Bi2GaHf6 [P-62m, hexagonal] by PBEsol with spin–orbit coupling → resistivity rise at 300 K 0.35 % per K, resistivity at 77 K 10 μΩ cm, resistivity of 8nm wire along best of three axes at 300 K 35 μΩ cm, current weighted mean free path at 300 K 8.3 nm, Drude lifetime at 300 K 25 fs, electronic thermal conductivity by Wiedemann Franz at 300 K 14 W/(m K)
CaBi [P63/mmc] by r²SCAN → resistivity rise at 300 K 0.34 % per K, resistivity at 77 K 8.4 μΩ cm, resistivity of 8nm wire along best of three axes at 300 K 18 μΩ cm, current weighted mean free path at 300 K 7.8 nm, Drude lifetime at 300 K 5.7 fs, electronic thermal conductivity by Wiedemann Franz at 300 K 19 W/(m K)
AsPdSr [P63/mmc, hexagonal] by r²SCAN → resistivity rise at 300 K 0.35 % per K, resistivity at 77 K 6.3 μΩ cm, resistivity of 8nm wire along best of three axes at 300 K 31 μΩ cm, current weighted mean free path at 300 K 5.5 nm, Drude lifetime at 300 K 7.2 fs, electronic thermal conductivity by Wiedemann Franz at 300 K 23 W/(m K)
In4NiSr [Cmcm, orthorhombic] by r²SCAN → resistivity rise at 300 K 0.34 % per K, resistivity at 77 K 3.5 μΩ cm, resistivity of 8nm wire along best of three axes at 300 K 24 μΩ cm, current weighted mean free path at 300 K 10 nm, Drude lifetime at 300 K 12 fs, electronic thermal conductivity by Wiedemann Franz at 300 K 43 W/(m K)
La2N3Rh [Immm, orthorhombic] by r²SCAN → resistivity rise at 300 K 0.44 % per K, resistivity at 77 K 1.7 μΩ cm, resistivity of 8nm wire along best of three axes at 300 K 8.9 μΩ cm, current weighted mean free path at 300 K 11 nm, Drude lifetime at 300 K 19 fs, electronic thermal conductivity by Wiedemann Franz at 300 K 41 W/(m K)
PPtY [P-6m2, hexagonal] by r²SCAN → resistivity rise at 300 K 0.36 % per K, resistivity at 77 K 4.6 μΩ cm, resistivity of 8nm wire along best of three axes at 300 K 34 μΩ cm, current weighted mean free path at 300 K 7.1 nm, Drude lifetime at 300 K 9.8 fs, electronic thermal conductivity by Wiedemann Franz at 300 K 26 W/(m K)
CuGaNiPt [Pmmm, orthorhombic] by PBEsol with spin–orbit coupling → resistivity rise at 300 K 0.35 % per K, resistivity at 77 K 2.3 μΩ cm, resistivity of 8nm wire along best of three axes at 300 K 26 μΩ cm, current weighted mean free path at 300 K 14 nm, Drude lifetime at 300 K 27 fs, electronic thermal conductivity by Wiedemann Franz at 300 K 56 W/(m K)